DFT results

r²SCAN gives InAuTi (F-43m) a powder d of 9.25 pm/V, a largest d with pump and harmonic polarised alike of 12.6 pm/V, a refractive index of 4.973 and a Miller ratio of 0.001 pm/V.
r²SCAN predicts that ZrHfS6 (Pm) has a powder d of 3.53 pm/V, a largest d with pump and harmonic polarised alike of 8.61 pm/V and a Miller ratio of 0.017 pm/V.
r²SCAN gives ZnO (P63mc) a powder d of 12.5 pm/V, a largest d with pump and harmonic polarised alike of 24.1 pm/V and a Miller ratio of 0.299 pm/V.
r²SCAN predicts that FeGe4P4 (P1) has a powder d of 93.9 pm/V, a largest d with pump and harmonic polarised alike of 178 pm/V and a Miller ratio of 0.025 pm/V.
r²SCAN predicts that CdMgS2 (Cm) has a powder d of 5.61 pm/V, a largest d with pump and harmonic polarised alike of 8.01 pm/V and a Miller ratio of 0.129 pm/V.
r²SCAN gives AlInCu2SeS3 (P1) a powder d of 19.7 pm/V, a largest d with pump and harmonic polarised alike of 43.5 pm/V and a Miller ratio of 0.080 pm/V.
r²SCAN predicts that AlAgP2S6 (Fdd2) has a powder d of 3.25 pm/V, a largest d with pump and harmonic polarised alike of 6.26 pm/V and a Miller ratio of 0.047 pm/V.
r²SCAN predicts that Sc11Nb3O24 (P1) has a powder d of 0.68 pm/V, a largest d with pump and harmonic polarised alike of 1.37 pm/V and a Miller ratio of 0.012 pm/V.